crystal; symmetry; functional; result
CuFeGe2N4; Pc; HSE06; "unit cell volume 180.6 Å³; number of formula units Z 2; volume per atom 11.29 Å³"
MgSc2Zr; P4mm; PBEsol; cell volume V (4 atoms) 91.03 Å³
Co5(PO4)3; C2; r2SCAN; conventional cell volume (Z = 2) 549.6 Å³
Ta8Mo; I4/mmm; EAM (force field); "conventional cell volume (18 atoms) 318.6 Å³; volume per atom 17.70 Å³"
CuPN2; I-42d; HSE06+D3; "unit cell volume 149.3 Å³; number of formula units Z 4"
PbInFeF6; P3m1; LDA+U; cell volume (9 atoms) 119.2 Å³
BiCu3Se4; I-42m; HSE06; "conventional cell volume 377.0 Å³; number of atoms in the cell 16"
PbBrI; P3m1; LDA; cell volume (3 atoms) 107.1 Å³